Computed values

| Compound | Symmetry | Theory | Result |
|---|---|---|---|
| triclinic BaCu8P4 | P-1, triclinic | DFT-r2SCAN | volume of the unit cell (Z = 1) 197.5 Å³ |
| monoclinic Na2N2Cl | C2/m, monoclinic | DFT-HSE06 | volume of the unit cell 172.3 Å³; number of atoms in the cell 10; volume per atom 17.23 Å³ |
| hexagonal LaLuNi4Ga2 | P-6m2, hexagonal | DFT-HSE06 | volume of the unit cell (8 atoms) 134.9 Å³ |
| orthorhombic Fe2Ni | Cmcm, orthorhombic | DFT-r2SCAN | volume of the unit cell (Z = 4) 138.8 Å³; volume per atom 11.57 Å³ |
| trigonal ordered AgCl0.5Br0.5 | P3m1, trigonal | DFT (LDA) | volume of the unit cell 101.8 Å³; number of atoms in the cell 4 |
| monoclinic ordered HgS0.75Te0.125Se0.125 | Pm, monoclinic | DFT-r2SCAN | volume of the unit cell (16 atoms) 440.7 Å³ |
| Sc2As | P-62m | PET-MAD-S 1.6 (machine-learned potential) | volume of the unit cell (Z = 3) 177.1 Å³ |
| orthorhombic CrMoO4 | Cmmm, orthorhombic | r2SCAN+U | volume of the unit cell 127.0 Å³; number of formula units Z 2 |
| Fe2CoPd | P4/mmm | MACE-MPA-0 (machine-learned potential) | volume of the unit cell 51.66 Å³; number of atoms in the cell 4 |
| orthorhombic Sn2SbSe4 | Fdd2, orthorhombic | DFT-r2SCAN | volume of the unit cell 1603 Å³; number of formula units Z 8; volume per atom 28.62 Å³ |
| trigonal KNaCd2Sb2 | P-3m1, trigonal | PET-OMAD-S (machine-learned potential) | volume of the unit cell 174.0 Å³; number of formula units Z 1 |
| orthorhombic Ca3Y2LuRh6 | Cmmm, orthorhombic | r2SCAN+D3(BJ)-ATM | volume of the unit cell (Z = 2) 464.5 Å³; volume per atom 19.35 Å³ |